Within r2SCAN with HSE06 band edges, a Ni_{i} center in MgO in Fm-3m (remark: further charges may be stable) is found to have a (+2/+1) CTL above the VBM of 2.06 eV, a (+2/+1) CTL below the CBM of 4.48 eV, a (+1/0) CTL above the VBM of 4.04 eV and a (+1/0) CTL below the CBM of 2.50 eV.
Ag2CuTeS4 in I-4 was studied in r2SCAN meta-GGA, where its R at λ = 450 nm equals 34 %, its R at λ = 550 nm equals 40 %, its R at λ = 633 nm equals 43 % and its R at λ = 650 nm equals 42 %.
the orthorhombic BaTiO3(010)/orthorhombic CdP2(100) interface was studied in r2SCAN+rVV10 with HSE06 band edges, where its barrier height for holes going from BaTiO3 to CdP2 equals -2.62 eV and its barrier height for electrons going from CdP2 to BaTiO3 equals -1.22 eV.
Na4TlIn3O8 in R-3m was studied in r2SCAN meta-GGA, where its mean phonon frequency ⟨ω⟩ for Na atoms equals 201 1/cm, its mean phonon frequency ⟨ω⟩ for Tl atoms equals 120 1/cm, its mean phonon frequency ⟨ω⟩ for In atoms equals 172 1/cm and its mean phonon frequency ⟨ω⟩ for O atoms equals 383 1/cm.
Within r2SCAN+rVV10 with HSE06 band edges, a F_{O} center in C6H7BrO3 in P2_12_12_1 (Wyckoff position 4a (0.18, 0.53, 0.74)) (remark: Its formation energy is below zero at every Fermi level, so either the crystal takes up this defect in bulk, or a competing phase that would limit it isn't listed) is found to have a (+1/0) CTL above the VBM of 2.44 eV, a (+1/0) CTL below the CBM of 2.92 eV, a (0/−1) CTL above the VBM of 3.78 eV and a (0/−1) CTL below the CBM of 1.59 eV.
Within r2SCAN meta-GGA, the (101) surface of Pt5AgSi in P4/mmm (ending in half a plane of Pt over Pt and Pt) is found to have a vacuum work function of 5.0 eV.
Within r2SCAN meta-GGA, Sr3Pd2Al3 in Pnma is found to have an intraband plasma frequency of 1.76 eV, an rms band velocity at the Fermi level of 2.13 ×10⁵ m/s, a bulk resistivity × electron mean free path of 36.5 ×10⁻¹⁶ Ω m², an ω_p,min of 1.64 eV, a largest principal value of ω_p of 1.95 eV and a resistivity scaling figure of merit ρλ for the best axis of 31.3 ×10⁻¹⁶ Ω m².
Within r2SCAN+rVV10 with HSE06 band edges, a V_{Hg} center in HgCd3Te4 in P-43m (growth conditions most conducive to defect formation) (remark: further charges may be stable) is found to have a formation energy E_f of the defect with charge +3 for a Fermi level at the top of the valence band of 2.05 eV, a formation energy E_f of the defect with charge +2 for a Fermi level at the top of the valence band of 1.89 eV, a formation energy E_f of the defect with charge 0 for a Fermi level at the top of the valence band of 1.98 eV, a formation energy E_f of the defect with charge -1 for a Fermi level at the top of the valence band of 2.01 eV and a formation energy E_f of the defect with charge -2 for a Fermi level at the top of the valence band of 2.35 eV.
La6CuAg5 in Cmmm was studied in r2SCAN meta-GGA, where its hyperbolic spectral bandwidth Δ(ħω) equals 0.00 eV and its avg. Im ε_inter for λ from 800 to 2500 nm equals 23.
Ba3GeS3O2 in Cmm2 was studied in PBEsol+D3 (remark: doubtful: the cell and its end members may not have kept one structure), where its Ba3GeO5–Ba3GeS5 mixing energy (P-43m endmembers as reference) equals 15.14 meV/atom.
Within HSE06 hybrid DFT, Li4CaCu3F12 in Im-3 is found to have a calculated electronic band gap of 5.5 eV.
Within r2SCAN+rVV10 with HSE06 band edges, Sb on Te's site in Ga4GeSb2Te in I-42m (in the growth that favours it most) is found to have a formation energy E_f of the defect with charge 0 for a Fermi level at the top of the valence band of 0.26 eV and a formation energy E_f of the defect with charge -1 for a Fermi level at the top of the valence band of 0.27 eV.
WMoSi2C4 in P3m1 was studied in DFT (PBEsol), where its cell volume per atom equals 11 Å^3/atom.
Within EAM (force field), CoAg3Al4 in C222 (remark: doubtful: it relaxed to a cell whose proportions differ from the given one's by over 8%) is found to have a cell volume per atom of 16 Å^3/atom.
Within r2SCAN meta-GGA, BaMg in Imma is found to have a colour parameter L* of 77, an a* (CIELAB colour) of 3, a color parameter b* of -4 and a chroma in the CIE L*a*b* colour space of 5.
A random substitutional alloy of CrxFe1−xB4 (x = 0.75) in Pnnm was studied in r2SCAN meta-GGA, where its mixing enthalpy equals 0.5 meV/atom, its mixing enthalpy interaction parameter equals 0.015 eV per shared site, its total spin moment per atom equals 0.02 μ_B/atom, its density equals 4.40 g cm⁻³ and its volume in excess of the Vegard's law prediction equals 0.3 %.
Mg3RhZn in Pmmn was studied in r2SCAN meta-GGA, where its resistivity × MFP, worst axis equals 17.7 ×10⁻¹⁶ Ω m².
Ag5HgIn2 in Amm2 was studied in r2SCAN+rVV10, where its formation energy equals 0.0 eV/atom.
Within r2SCAN meta-GGA, WMo2C3 in P-62m is found to have a density of 10.99 g cm⁻³, an energy above the convex hull of competing phases of 1 meV/atom, a cohesive energy of the solid of 7.18 eV/atom and an electronic DOS g(E_F) of 0.18 per eV per atom.
AgCd2GaSe4 in Cm was studied in r2SCAN+rVV10, where its electron density-of-states effective mass equals 0.080 m0, its conduction-band effective DOS at 300 K equals 5.7e+17 cm⁻³, its energy distance from the lowest conduction band to the next equals 1.31 eV, its hole effective mass equals 0.50 m0, its hole DOS effective mass equals 1.3 m0 and its effective density of states in the valence band at 300 K equals 3.6e+19 cm⁻³.
CaZnCl4 in I4_1/a was studied in r2SCAN shifted to the HSE06 gap, where its static refractive index n(0) equals 1.78, its electronic contribution to the dielectric constant equals 3.19, its 589 nm refractive index equals 1.81, its zero-frequency electronic birefringence Δn(0) equals 0.025, its refractive-index anisotropy at 589 nm equals 0.027 and its Abbe number equals 42.
Within r2SCAN+rVV10, orthorhombic SrZrO3(101) on a tetragonal XeF2(101) substrate is found to have a W_sep of 0.795 J/m^2, a shortest nearest-neighbour distance across the interface of 2.04 Å and an interface dipole potential step ΔV of -1.78 eV.
Within r2SCAN meta-GGA, BaSn2O3 in Pnna is found to have a ΔE_hull of 101 meV/atom, a cohesive energy of the solid of 4.80 eV/atom, a density of 5.59 g cm⁻³ and a ΔE_f with SOC of -1.946 eV/atom.
Au2HgIn2Sn in P-4m2 was studied in r2SCAN meta-GGA, where its modulus of rigidity equals 16 GPa and its Young modulus equals 44 GPa.